First-principles data

[r2SCAN] AlZr6N4 [Cmcm]: unit cell volume (44 atoms) = 633.6 Å³
[MACE-MPA-0 (machine-learned potential)] Fe3Ni6GeSi2 [P-3m1]: volume of the conventional unit cell (12 atoms) = 140.2 Å³, volume per atom = 11.68 Å³
[AM05] Cu2InAl3 [Fmm2]: unit cell volume = 376.3 Å³, number of formula units Z = 4
[PET-OMAD-S (machine-learned potential)] InGa3B2P6 [P3m1]: unit-cell volume = 213.6 Å³, number of formula units Z = 1, volume per atom = 17.80 Å³
[r2SCAN] Mg3Ir2In [Cmmm]: cell volume = 198.1 Å³, number of formula units Z = 2
[PBEsol] Ga5B2As4Sb3 [R3m]: conventional cell volume (hexagonal axes) = 933.8 Å³, number of formula units Z = 3
[HSE06] La3Cu3Bi4 [I-43d]: unit-cell volume (40 atoms) = 1022 Å³, volume per atom = 25.56 Å³
[PBEsol] Ga3AlP3Sb [P3m1]: volume of the conventional unit cell = 177.5 Å³, number of atoms in the cell = 8
[PET-MAD-S 1.6 (machine-learned potential)] MoSe3 [P6322]: volume of the unit cell = 178.9 Å³, number of atoms in the cell = 8
[r2SCAN] FeCoSi [Pnma]: unit cell volume = 137.0 Å³, number of formula units Z = 4
[OFR2] hcp osmium: conventional cell volume = 27.82 Å³, number of atoms in the cell = 2
[PBEsol] EuNiPb3 [I4mm]: unit cell volume = 257.8 Å³, number of formula units Z = 2